crystal  symmetry  case  functional  remark  result  measured
MgCuP  P4/nmm  -  HSE06  -  C13 71.19 GPa; C33 164.0 GPa; C44 64.60 GPa; ν (Hill average) 0.280; longitudinal sound speed in the polycrystalline material 6.113 km s⁻¹; v_t (polycrystal) 3.382 km s⁻¹  -
NiRhTaO6  P42nm  -  r2SCAN+U  without LO-TO splitting  highest phonon wavenumber at q = 0 (without LO–TO splitting) 819 cm⁻¹  -
Ti12Al3Sb  Pmmm  121Sb Mössbauer effect  r2SCAN  -  isomer shift at Sb nuclei (InSb standard) 2.77 mm/s; quadrupole coupling eQV_zz at the Sb site -0.86 mm/s; V_zz(Sb) 1.96 ×10²¹ V/m²; η of the EFG at Sb 0.04  -
CaAu2O2  I41/amd  -  HSE06  -  calculated direct gap E_g^dir 1.80 eV; calculated band gap with SOC 1.29 eV  -
Mg2MoO4  P4122  -  r2SCAN+U  -  F_vib(50 K) 72 meV atom⁻¹; F_vib(100 K) 72 meV atom⁻¹; F_vib(200 K) 66 meV atom⁻¹; F_vib(298 K) 53 meV atom⁻¹; F_vib(600 K) -21 meV atom⁻¹; F_vib(1000 K) -173 meV atom⁻¹  -
Ni6GaAl  P4/mmm  -  r2SCAN  -  reflectivity for light of wavelength 450 nm 61 %; reflectivity for light of wavelength 550 nm 67 %; reflectivity for light of wavelength 633 nm 68 %; reflectivity for light of wavelength 650 nm 69 %  -
RuPS  P21/c  phosphorus vacancy (V_P), growth conditions giving the lowest defect formation energy  r2SCAN with HSE06 band edges  further charges may be stable  E_form (E_F at midgap) 2.56 eV  -
InGa4N5  I-4m2  -  r2SCAN  -  calculated energy band gap 1.4 eV  In0.20Ga0.80N (alloy, P63mc): band gap = 2.4 eV (film, 298 K, n-type, corrected for Fermi energy using interpolated electron mass, resonant Raman scattering)
stannous metaphosphate  Pbca  -  G0W0@r2SCAN (with r2SCAN's spin-orbit coupling added)  -  calculated spin-orbit-corrected G0W0 minimum direct gap 6.40 eV; calculated energy of the minimum direct gap above E_g in G₀W₀ with SO coupling 0.00 eV  -
GexV1−xS (x = 0.75)  Pnma  statistically disordered mixed crystal  r2SCAN+rVV10  The cell didn't keep the structure that is given, since its atoms moved up to 1.7 Å from their sites and it was strained by 5%, so its values are those of a distorted form  ΔH_f -0.4 eV per atom  -
Y3CuGeSe7  P63  mobile holes (h⁺)  HSE06 with spin–orbit coupling  -  maximum power factor divided by relaxation time at 300 K with a Seebeck coefficient magnitude of at least 100 μV/K 4.0 ×10¹⁰ W/(m K² s)  -
La2AlInO6  R-3  -  MS2  -  energy at which optical absorption first reaches 10 per micrometre 5.081 eV; 589 nm reflectivity 13.86 %; n(589 nm) 2.186; extinction coefficient k at 589 nm 0.000; n(193 nm) 2.408; extinction coefficient k at 193 nm 1.059  -